Calculated properties

Within PET-OMat-S (machine-learned potential), BaCaGa2Zn2 [P-3m1, no. 164] is found to have an elastic constant C44 of 13.82 GPa, a Poisson's ratio (Hill average) of 0.264, a longitudinal speed of sound in a polycrystal of 3.607 km/s, a transverse speed of sound in a polycrystal of 2.042 km/s and an elastic Debye temperature of 231.3 K. AlTiZn [P-6m2, no. 187] was studied in SevenNet-l3i5 (machine-learned potential), where its elastic constant C44 equals 53.35 GPa, its Poisson's ratio (Hill average) equals 0.357, its longitudinal speed of sound in a polycrystal equals 6.027 km/s, its transverse speed of sound in a polycrystal equals 2.839 km/s and its elastic Debye temperature equals 380.4 K. Cs5FH4 [R-3m, no. 166] was studied in SevenNet-l3i5 (machine-learned potential), where its elastic constant C44 equals 3.71 GPa, its Poisson's ratio (Hill average) equals 0.403, its longitudinal speed of sound in a polycrystal equals 1.736 km/s, its transverse speed of sound in a polycrystal equals 0.700 km/s and its elastic Debye temperature equals 73.59 K. Cd4MgS2Te3 [R3m, no. 160] was studied in MACE-MPA-0 (machine-learned potential), where its elastic constant C44 equals 11.56 GPa, its Poisson's ratio (Hill average) equals 0.343, its longitudinal speed of sound in a polycrystal equals 3.472 km/s, its transverse speed of sound in a polycrystal equals 1.696 km/s and its elastic Debye temperature equals 178.6 K.